DFT results

La2Ag4ZnAl3 (space group C222), neutral La_i, 30-atom supercell, referenced to the pure elements
functional: r2SCAN meta-GGA
E_form: 2.74 eV

Rb2PtS2 (space group Immm)
functional: r2SCAN+rVV10
V_zz(Rb): 4.04 ×10²¹ V/m²
Rb quadrupolar asymmetry parameter η_Q: 0.75
magnitude of e²qQ/h at the Rb site: 13.0 MHz
highest ν_NQR(Rb): 7.10 MHz
V_zz(S): -10.7 ×10²¹ V/m²
S quadrupolar asymmetry parameter η_Q: 0.61

alpha-Al2O3 (space group R-3c), Ca on Al's site next to interstitial Cu
functional: PBE0
remark: Ca_Al–Cu_i(+3) may not be converged
(2+/3+) level relative to the valence band maximum: 0.62 eV

glassy Ge18As27Se55
functional: r2SCAN+rVV10
remark: a learned potential made the glass
phonon heat capacity C_v(500 K) in the harmonic approximation: 0.318 J/g·K
phonon heat capacity C_v(600 K) in the harmonic approximation: 0.320 J/g·K